* NiHfW3O12 in P2_13: HSE06 cell volume V 1287 Å³, number of formula units Z 4
* MgGe4Te2 in R-3m: HSE06+D3 cell volume V (hexagonal axes, Z = 3) 530.7 Å³, volume per atom 25.27 Å³
* LuZrPSe in R3m: LDA cell volume V (hexagonal axes) 234.3 Å³, number of formula units Z 3, volume per atom 19.52 Å³
* RuIrNi2Al4 in R-3m: SevenNet-0 (machine-learned potential) cell volume V (hexagonal axes) 310.6 Å³, number of atoms in the cell 24
* cubic CsTaO3: r2SCAN+SOC cell volume V (5 atoms) 69.37 Å³, volume per atom 13.87 Å³
* CaTi2O4 in Cmcm: r²SCAN cell volume V 299.0 Å³, number of atoms in the cell 28, volume per atom 10.68 Å³
* BaCu2As2 in P4/nmm: AM05 cell volume V 192.0 Å³, number of formula units Z 2
* BaY2Se4 in Pm: HSEsol cell volume V 223.9 Å³, number of atoms in the cell 7
* delta′-Ti2N in I4_1/amd: r²SCAN cell volume V (12 atoms) 150.9 Å³
* AgBS2 in R3c: r²SCAN cell volume V (hexagonal axes, 72 atoms) 1526 Å³, volume per atom 21.20 Å³
* Ga3Al2NSb4 in Imm2: PBE cell volume V 506.9 Å³, number of formula units Z 2, volume per atom 25.34 Å³
* InGa3Se4Te4 in P1: r²SCAN cell volume V 348.3 Å³, number of formula units Z 1